| crystal | symmetry | theory | remark | result |
|---|---|---|---|---|
| CaMgGe | P4/nmm | r2SCAN shifted to the HSE06 gap | - | calculated absorption threshold measured from the band-gap energy 0.17 eV; absorption threshold for vertical transitions at α = 10 μm⁻¹ 1.88 eV; direct-transition absorption coefficient α(589 nm) 35 per μm; ideal solar cell efficiency η (thickness L = 0.5 μm, direct absorption) 13.2 % |
| CoPbRh2 | I4/mmm, No. 139 | MVS | - | magnetization M 0.67 μB per atom |
| Os4TaTi5 | P4/mmm, No. 123 | r²SCAN | - | ħω_p 3.93 eV; √⟨v_F²⟩ 4.40 ×10⁵ m/s; λ × ρ0 15.7 ×10⁻¹⁶ Ω m²; plasma frequency along the direction where it is lowest 2.77 eV; maximum plasma energy ħω_p 4.39 eV; resistivity × MFP along the best axis 12.6 ×10⁻¹⁶ Ω m² |
| LiO2V | C2/m, No. 12 | r2SCAN+U | - | ΔEf -2.48 eV atom⁻¹ |
| Ca3H2Sn | Cmcm, No. 63 | r²SCAN | - | Ca root mean square displacement (1D RMSD) at 0 K 0.057 Å; Sn root mean square displacement (1D RMSD) at 0 K 0.043 Å; H root mean square displacement (1D RMSD) at 0 K 0.134 Å |
| Pb2O3 | R-3 | r2SCAN+rVV10 | - | ω_max 550 cm⁻¹; mean phonon frequency 255 cm⁻¹; Debye temperature from the mean phonon frequency 489 K; maximum phonon gap 42 cm⁻¹; zero-point energy correction 47.4 meV atom⁻¹; heat capacity per unit mass at constant volume and 298 K 0.230 J g⁻¹ K⁻¹ |
| R-3c AlF3(10-14) on I-42d CdSnP2(110) | - | r2SCAN+rVV10 | - | ideal work of separation (W_sep) 0.671 J m⁻²; minimum atom–atom distance between film and substrate 2.21 Å; interface dipole potential 2.00 eV |
| IrNSiSr | P4/nmm, No. 129 | r²SCAN | - | magnetization M 0.00 μB per atom |
| amorphous Ti0.6Al0.31Hf0.09O1.845 | - | r2SCAN+rVV10 | a learned potential made the glass | mass density (ρ) 4.227 g/cm³; tensile modulus 139.005 GPa; mean number of nearest neighbours around a cation 5.332; mean bond distance 1.924 Å; E_form -3.314 eV atom⁻¹ |
| Sc3Pt4In | Pmma | r²SCAN | - | R(450 nm) 27 %; R(550 nm) 44 %; R(633 nm) 66 %; R(650 nm) 69 % |
| AgAs2In3Te2 | P-4m2, No. 115 | HSE06 | - | calculated energy gap 0.42 eV |
| Ni5Sr2Zn5 | Pmmm, No. 47 | r²SCAN | - | R(450 nm) 49 %; R(550 nm) 55 %; R(633 nm) 62 %; R(650 nm) 64 % |
| AuCaPdZn | R3m, No. 160 | WC | - | ΔEf -0.57 eV atom⁻¹ |
| Cl2O2Pu | Pnma, No. 62 | r²SCAN | - | volume 21.6 Å^3/atom |
| EuF12Sb2 | C2, No. 5 | r2SCAN+rVV10 | - | per-atom electron population of the occupied Eu(5d) states 0.6; occupied Eu 5d band center relative to the Fermi level -8.09 eV; occupied Eu 4f band center relative to the Fermi level -0.12 eV; per-atom electron population of the occupied Sb(5s) states 0.7; occupied Sb 5s band center relative to the Fermi level -12.41 eV |
| AlBa2In3Mg4 | P-4m2, No. 115 | r²SCAN | - | ħω_p 4.39 eV; √⟨v_F²⟩ 6.22 ×10⁵ m/s; λ × ρ0 16.5 ×10⁻¹⁶ Ω m²; plasma frequency along the direction where it is lowest 3.78 eV; maximum plasma energy ħω_p 4.66 eV; resistivity × MFP along the best axis 14.7 ×10⁻¹⁶ Ω m² |